First-principles data

In2Te2BrI (Cm, no. 8) / DFT (LDA) / unit cell volume: 418.7 Å³ / number of formula units Z: 2
NaGdTiO4 (Pbcm, no. 57) / r²SCAN+U / unit cell volume: 354.8 Å³ / number of formula units Z: 4
MgInAl2AsSe4 (P1, no. 1) / r²SCAN+rVV10 / unit cell volume (9 atoms): 232.7 Å³
CsIF6 (R-3) / DFT-PBE / unit cell volume (hexagonal axes, 24 atoms): 521.0 Å³